{"formula": "rhombohedral HfIn3Y3Te8", "sg": "R-3m, #166", "xc": "r²SCAN+rVV10", "bulk elastic modulus [GPa]": 28}
{"formula": "BaS2", "sg": "C2/c", "xc": "r²SCAN", "bulk elastic modulus [GPa]": 38}
{"formula": "cubic Ru6Ta2C", "sg": "Fm-3m, #225", "xc": "r²SCAN", "bulk elastic modulus [GPa]": 311}
{"formula": "monoclinic TiCu2F8", "sg": "C2/m, #12", "xc": "r²SCAN", "bulk elastic modulus [GPa]": 64}
{"formula": "cubic Y2O3", "xc": "GGA-PBE", "bulk elastic modulus [GPa]": 138, "experiment": "bulk modulus 145 GPa"}
{"formula": "hexagonal Ga2Sr", "sg": "P6/mmm, #191", "xc": "r²SCAN", "bulk elastic modulus [GPa]": 48}
{"formula": "monoclinic CrBaF4", "sg": "C2/m, #12", "xc": "r²SCAN+U", "bulk elastic modulus [GPa]": 39}
{"formula": "monoclinic ordered V2In0.5Ga0.5", "sg": "C2/m, #12", "xc": "PET-OMat-S (machine-learned potential)", "bulk elastic modulus [GPa]": 137}
{"formula": "trigonal TaSrSbO6", "sg": "P-31c, #163", "xc": "r²SCAN", "bulk elastic modulus [GPa]": 101}
{"formula": "rhombohedral SnHfCa2O6", "sg": "R3, #146", "xc": "r²SCAN", "bulk elastic modulus [GPa]": 139}
{"formula": "cubic Rh3Ca4H12", "sg": "Im-3m, #229", "xc": "r²SCAN", "bulk elastic modulus [GPa]": 85}
{"formula": "wulfenite (MoPbO4)", "xc": "HSE06", "bulk elastic modulus [GPa]": 70, "experiment": "bulk modulus 70.8 GPa (wulfenite, single crystal, 298 K, adiabatic)"}
{"formula": "tetragonal NiFe2W", "sg": "P4/mmm, #123", "xc": "PET-OMat-S (machine-learned potential)", "bulk elastic modulus [GPa]": 195}
{"formula": "rhombohedral ordered In0.5Ga1.5O3", "sg": "R3, #146", "xc": "r²SCAN", "bulk elastic modulus [GPa]": 212}
{"formula": "rhombohedral SnZn8Au6", "sg": "R-3, #148", "xc": "r²SCAN", "bulk elastic modulus [GPa]": 104}
{"formula": "monoclinic Ag2RhBa2", "sg": "C2/m, #12", "xc": "r²SCAN", "bulk elastic modulus [GPa]": 33}
{"formula": "tetragonal Ni2LaP2", "sg": "I4/mmm, #139", "xc": "r²SCAN", "bulk elastic modulus [GPa]": 102}
{"formula": "tetragonal InMnMgO4", "sg": "P4122, #91", "xc": "r²SCAN+U", "bulk elastic modulus [GPa]": 156}
{"formula": "AlV2C MAX phase", "sg": "P63/mmc, #194", "xc": "r²SCAN", "bulk elastic modulus [GPa]": 186, "experiment": "bulk modulus 152 GPa (sound velocities)"}
{"formula": "Cd6ZnHgS6Te2", "sg": "P1", "xc": "Stillinger-Weber (force field)", "bulk elastic modulus [GPa]": 60}
{"formula": "cubic Be6Si5O12", "sg": "I-43m, #217", "xc": "r²SCAN", "bulk elastic modulus [GPa]": 174}
{"formula": "Mg2CoN2", "sg": "C2/m", "xc": "r²SCAN", "bulk elastic modulus [GPa]": 104}
{"formula": "tetragonal Sn3AuRb", "sg": "I4mm, #107", "xc": "r²SCAN", "bulk elastic modulus [GPa]": 45}
{"formula": "Tl5Gd3O12", "sg": "R-3", "xc": "r²SCAN", "bulk elastic modulus [GPa]": 130}
{"formula": "Mg2ZnO3", "sg": "Cmc21", "xc": "r²SCAN", "bulk elastic modulus [GPa]": 132}
{"formula": "Ba4PtAu2", "sg": "C2/m", "xc": "r²SCAN", "bulk elastic modulus [GPa]": 24}
{"formula": "orthorhombic CuBaO2Br", "sg": "Cmcm, #63", "xc": "r²SCAN", "bulk elastic modulus [GPa]": 46}
{"formula": "Nb3Ru4Zn", "sg": "I4/mmm", "xc": "r²SCAN", "bulk elastic modulus [GPa]": 245}
{"formula": "monoclinic SrCa2Te3O9", "sg": "P21, #4", "xc": "r²SCAN", "bulk elastic modulus [GPa]": 29}
{"formula": "orthorhombic ordered ZrSn1.5Si0.5", "sg": "Pmma, #51", "xc": "r²SCAN", "bulk elastic modulus [GPa]": 94}
{"formula": "Ta2Co3Al", "sg": "P4/mmm", "xc": "PET-OMat-S (machine-learned potential)", "bulk elastic modulus [GPa]": 195}
{"formula": "rhombohedral Ti2PTe", "sg": "R3m, #160", "xc": "r²SCAN", "bulk elastic modulus [GPa]": 108}